PET-MAD, by classical dynamics predicts that cubic PtCuBe2 (Fm-3m) (temperature: 1600) has a mean linear thermal expansion coefficient from 300 to 1600 K by molecular dynamics with a universal interatomic potential of 17.7 ppm/°C. PET-MAD, by classical dynamics predicts that orthorhombic Y4GeTe3 (Cmmm) (temperature: 1600) has a mean linear thermal expansion coefficient from 300 to 1600 K by molecular dynamics with a universal interatomic potential of 14.1 ppm/°C. PET-MAD, by classical dynamics gives orthorhombic CaNbO3 (temperature: 1600) a mean linear thermal expansion coefficient from 300 to 1600 K by molecular dynamics with a universal interatomic potential of 12.5 ppm/°C.